formula  space group  method  result
Ag₂CaS₂  P3̄m1, no. 164  perturbation theory (r2SCAN)  AMSET input high-frequency relative permittivity 6.5
terbium monotelluride  Fm3̄m, no. 225  r2SCAN+rVV10  color coordinate L* 60; color coordinate a* 14; CIE b* 35; CIELAB chroma C* 37